BSb [P42/mnm] by optB88-vdW => wavenumber of the lowest-lying optical phonon at the Brillouin zone centre (negative if imaginary) 29.18 cm-1
PbCd2ZnSe4 [Pm], (001) plane strained biaxially by +2.4% by SevenNet-0 (machine-learned potential) => wavenumber of the lowest-lying optical phonon at the Brillouin zone centre (negative if imaginary) 21.17 cm-1
cubic inverse perovskite Sr3GeO, lattice parameters set to Sr3SnO values by LDA (remark: doubtful) => wavenumber of the lowest-lying optical phonon at the Brillouin zone centre (negative if imaginary) 56.42 cm-1
TlCoCl3 [P63/mmc], -2.4% biaxial strain parallel to (10-10), zero out-of-plane strain by r2SCAN (remark: doubtful: the cells may be in different spin or electronic states, so their differences needn't come from the stated change) => wavenumber of the lowest-lying optical phonon at the Brillouin zone centre (negative if imaginary) -175.3 cm-1
MgScPt [I4mm] by HSE06 => wavenumber of the lowest-lying optical phonon at the Brillouin zone centre (negative if imaginary) 142.2 cm-1
Ga6NP5 [P3m1] by PET-OMat-S (machine-learned potential) => wavenumber of the lowest-lying optical phonon at the Brillouin zone centre (negative if imaginary) 49.13 cm-1
WH [P63/mmc], -3% biaxial strain in the (0001) plane by HSE06 => wavenumber of the lowest-lying optical phonon at the Brillouin zone centre (negative if imaginary) 148.3 cm-1
CaYCu4 [F-43m] by LDA => wavenumber of the lowest-lying optical phonon at the Brillouin zone centre (negative if imaginary) 107.1 cm-1
orthorhombic tridymite (SiO2) [C2221], -3% strain applied along the [001] axis by r2SCAN => wavenumber of the lowest-lying optical phonon at the Brillouin zone centre (negative if imaginary) 52.07 cm-1
Sn4SSeTe2 [R3m] by r2SCAN => wavenumber of the lowest-lying optical phonon at the Brillouin zone centre (negative if imaginary) 30.34 cm-1
SiS [Cmc21], +3% biaxial strain parallel to (010), zero out-of-plane strain by LDA (remark: doubtful: the cell's symmetry or starting geometry may have kept it from a lower structure) => wavenumber of the lowest-lying optical phonon at the Brillouin zone centre (negative if imaginary) -39.26 cm-1
Ta4W [I4/m] by EAM (force field) => wavenumber of the lowest-lying optical phonon at the Brillouin zone centre (negative if imaginary) 106.8 cm-1
LuCoIrGe2 [I-4m2], +1.5% biaxial strain parallel to (001), zero out-of-plane strain by r2SCAN => wavenumber of the lowest-lying optical phonon at the Brillouin zone centre (negative if imaginary) 84.14 cm-1
BaRh2GeAs [I4mm] by vdW-DF2 => wavenumber of the lowest-lying optical phonon at the Brillouin zone centre (negative if imaginary) 67.39 cm-1
Ag4TeSe5 [I4/m] by SevenNet-l3i5 (machine-learned potential) => wavenumber of the lowest-lying optical phonon at the Brillouin zone centre (negative if imaginary) 37.11 cm-1
BaSrAg4Ge2Si2 [Amm2], (001) plane strained biaxially by +1.5% by SevenNet-l3i5 (machine-learned potential) => wavenumber of the lowest-lying optical phonon at the Brillouin zone centre (negative if imaginary) 37.33 cm-1